Crystal	Space group	Method	Result
RhAl5Sc2	No. 139	PET-OMAD-S (machine-learned potential)	unit cell volume 260.5 Å³; number of atoms in the cell 16; volume per atom 16.28 Å³
AlGaO2	Imm2	DFT (PBEsol)	unit cell volume (8 atoms) 105.9 Å³
TiHfMg2O6	No. 73	r2SCAN+U	unit cell volume 881.6 Å³; number of atoms in the cell 80
CsAlTe2	C2/m	r2SCAN+rVV10	unit cell volume (Z = 4) 633.3 Å³
Mn8Ca3NaO16	No. 6	r2SCAN+U	unit cell volume (28 atoms) 298.5 Å³
CsGeO6Br	No. 149	HSE06 hybrid DFT	unit cell volume 141.8 Å³; number of atoms in the cell 9
scandium(III) telluride	No. 11	r2SCAN+rVV10	unit cell volume 299.4 Å³; number of atoms in the cell 10; volume per atom 29.94 Å³
LiCO2	No. 14	r2SCAN meta-GGA	unit cell volume 147.8 Å³; number of atoms in the cell 16
PAs	No. 160	r2SCAN meta-GGA	unit cell volume (hexagonal axes, Z = 3) 118.3 Å³
AuAgLa2O4	No. 2	r2SCAN meta-GGA	unit cell volume 146.1 Å³; number of atoms in the cell 8
RuNb3	No. 123	DFT (PBEsol)	unit cell volume 65.68 Å³; number of formula units Z 1
C7Si	P3m1	r2SCAN meta-GGA	unit cell volume 54.49 Å³; number of formula units Z 1